crystal  symmetry  functional  result
cubic CaTiO3  -  LAK  cell volume 58.10 Å³; number of atoms in the cell 5; volume per atom 11.62 Å³
Ir1 Pb1  R-3m, rhombohedral  PBEsol  unit cell volume (hexagonal axes, Z = 3) 115.3 Å³
Pd14 Ti1 Zr1  P4/mmm, tetragonal  r²SCAN  volume of the unit cell 243.2 Å³; number of formula units Z 1; volume per atom 15.20 Å³
Ac1 F8 K1 Zn2  I-4, tetragonal  r²SCAN  cell volume V (24 atoms) 373.4 Å³
O1 Ti2 Zn1  Cmcm, orthorhombic  SevenNet-l3i5 (machine-learned potential)  volume of the conventional unit cell (Z = 4) 209.1 Å³
Ga3 Rh1 Sr1  I4mm, tetragonal  r²SCAN  unit cell volume 201.9 Å³; number of atoms in the cell 10
Ca1 Ge2 Mg1 Zn1  F222, orthorhombic  PBEsol  unit cell volume 404.1 Å³; number of atoms in the cell 20; volume per atom 20.21 Å³
Ga2 Ni3 Sb4  I4/mmm, tetragonal  r²SCAN+rVV10  unit cell volume (Z = 4) 747.7 Å³
Ba1 Lu3  P4/mmm, tetragonal  r²SCAN  unit-cell volume 139.0 Å³; number of formula units Z 1
Au1 Cu1 O4  Amm2, orthorhombic  PBE  cell volume 138.1 Å³; number of atoms in the cell 12
C2H4N2S2  P2_1/c, monoclinic  r²SCAN+D3(BJ)  unit cell volume 241.4 Å³; number of atoms in the cell 20
Ni3 Pr1 Sb2  C2/m, monoclinic  r²SCAN  unit cell volume (36 atoms) 651.6 Å³